Computed values

formula, space group, method, remark, result
calcium platinum nitride (CaPtN), "P4_2/mmc, tetragonal", optB88-vdW, -, unit cell volume (Z = 2) 101.6 Å³
BeSe2Te2Zn3, "Pmm2, orthorhombic", PET-OMat-S+D3(BJ) (machine-learned potential), -, conventional cell volume 189.9 Å³; number of atoms in the cell 8
CuGe2InO6, "R3, rhombohedral", MACE-MPA-0 (machine-learned potential), -, "unit-cell volume (hexagonal axes, Z = 3) 336.5 Å³"
SSeW, "C2/m, monoclinic", r2SCAN+rVV10, -, unit cell volume 231.7 Å³; number of formula units Z 4
Mn5O24P6Ti, "P1, triclinic", r2SCAN+U, -, cell volume (Z = 1) 438.1 Å³
Hf3S4Se2, "P-3m1, trigonal", LDA, -, unit cell volume 193.3 Å³; number of atoms in the cell 9
KSbTe2, "P4mm, tetragonal", B3LYP, -, unit cell volume (4 atoms) 168.2 Å³; volume per atom 42.06 Å³
CdInLiSeTe2, "Cm, monoclinic", PET-OMAD-S (machine-learned potential), -, conventional cell volume 366.3 Å³; number of formula units Z 2
La2Pt3Hg3, Amm2, PBEsol, -, volume of the conventional unit cell 353.9 Å³; number of formula units Z 2
titanium manganese phosphide (TiMnP), "P-62m, hexagonal", r²SCAN, -, cell volume V 116.2 Å³; number of atoms in the cell 9
cesium ruthenium oxide (Cs4RuO4), "I4/m, tetragonal", PBEsol, not the ground state, conventional cell volume (Z = 2) 427.3 Å³; volume per atom 23.74 Å³
lithium lutetium oxide (Li8LuO6), "R-3, rhombohedral", r²SCAN, -, cell volume (hexagonal axes) 409.9 Å³; number of formula units Z 3; volume per atom 9.110 Å³
cesium iron gold oxide (CsFe2AuO5), "Cmme, orthorhombic", r2SCAN+U, -, unit cell volume 584.6 Å³; number of atoms in the cell 36
yttrium aluminum nitride (YAl4N5), "Immm, orthorhombic", PBE, -, volume of the conventional unit cell (20 atoms) 198.3 Å³
Cu2GeSiSr, "I4mm, tetragonal", PBEsol, -, cell volume V (Z = 2) 173.7 Å³
indium aluminum phosphide (InAlP2), "R3m, rhombohedral", PET-OMat-S (machine-learned potential), -, volume of the conventional unit cell (hexagonal axes) 1129 Å³; number of formula units Z 12